First-principles data

Ga2Mg6Ca3Sr [R3m] was studied in PBEsol, where its unit-cell volume (hexagonal axes) equals 930.1 Å³ and its number of atoms in the cell equals 36.

Within PBEsol, Ta10MoW [C2/m] is found to have a unit-cell volume (24 atoms) of 413.4 Å³ and a volume per atom of 17.22 Å³.

Within r2SCAN, CrCo2Ga [I4/mmm] is found to have a unit-cell volume of 91.31 Å³ and a number of formula units Z of 2.

MgSrB2O5 [C2/c] was studied in r2SCAN, where its unit-cell volume equals 774.0 Å³ and its number of formula units Z equals 8.